Computed values

At the r2SCAN+rVV10 level, ZnRh$_{2}$SiS$_{6}$ (P2$_{1}$/c) shows a total magnetic moment of 0.00 μB per formula unit.

According to DFT-r2SCAN, TaSbO$_{4}$ (C2/c) has a total magnetic moment of 0.00 μB per formula unit.

At the PBEsol+SOC level, hexagonal Mn$_{3}$Ge (P6$_{3}$/mmc) shows a total magnetic moment of 8.95 μB per formula unit.

At the DFT-PBE level, TiCo3B2 (R-3m) shows a total magnetic moment of 0.00 μB per formula unit.

According to DFT-r2SCAN, Ni$_{4}$Ag (Immm) (remark: another spin order may be lower) has a total magnetic moment of 2.72 μB per formula unit.

At the DFT-r2SCAN level, Ca$_{7}$CrTa$_{32}$O$_{88}$ (C2) (remark: the magnetic order is undecided) shows a total magnetic moment of 4.00 μB per formula unit.

At the LAK level, Mg$_{2}$ZnP$_{2}$ (P3m1) shows a total magnetic moment of 0.00 μB per formula unit.

At the DFT-HSE06 level, YAuO2 (R-3m) shows a total magnetic moment of 0.00 μB per formula unit.

At the PBEsol+SOC level, NaPrSe$_{2}$ (R$\bar{3}$m) (remark: other calculations of this phase find no net moment) shows a total magnetic moment of 1.95 μB per formula unit.

At the DFT-PBE level, YCr$_{2}$Fe$_{4}$Ge$_{6}$ (Cmcm) (remark: another spin order may be lower) shows a total magnetic moment of 8.92 μB per formula unit.

At the DFT-HSE06 level, CdZn$_{3}$Se$_{4}$ (P$\bar{4}$3m) shows a total magnetic moment of 0.00 μB per formula unit.

At the DFT-r2SCAN level, Lu$_{2}$Co$_{11}$Ni$_{6}$ (R$\bar{3}$m) shows a total magnetic moment of 21.70 μB per formula unit.

According to DFT-r2SCAN, TcFe$_{3}$Ga$_{2}$ (Cmmm) has a total magnetic moment of 0.00 μB per formula unit.

At the DFT-r2SCAN level, YCrRu (Imma) shows a total magnetic moment of 0.38 μB per formula unit.

According to r2SCAN+rVV10, BaTeO$_{2}$(SO$_{4}$) (P2$_{1}$) has a total magnetic moment of 0.00 μB per formula unit.

According to DFT-r2SCAN, TlSbO$_{4}$ (C2/c) has a total magnetic moment of 0.00 μB per formula unit.